Computed values

Crystal; Symmetry; Theory; Mean plasma energy ħω_p [eV]
Y-Cu-Zn compound YCu4Zn2; No. 139; r2SCAN, from the Fermi surface; 5.53
MgHg4Cd3; I4/mmm; r2SCAN, from the Fermi surface; 8.05
lanthanum titanium nitride (LaTiN2); No. 59; r2SCAN, from the Fermi surface; 3.60
LiAu2Ga2; P-3m1; r2SCAN+rVV10, from the Fermi surface; 6.19
ScGe; Cmcm; r2SCAN, from the Fermi surface; 4.01
HgBS; No. 164; r2SCAN+rVV10, from the Fermi surface; 3.42
palladium silicide (PdSi2); No. 225; r2SCAN, from the Fermi surface; 5.98
Ti-Sn compound Ti5Sn3; No. 193; r2SCAN, from the Fermi surface; 2.08
NbCoGe; Pnma; r2SCAN, from the Fermi surface; 1.53
Sb3Te2; No. 164; r2SCAN, from the Fermi surface; 0.58
Mg-Cu-Al compound Mg3Cu4Al2; No. 12; r2SCAN, from the Fermi surface; 4.80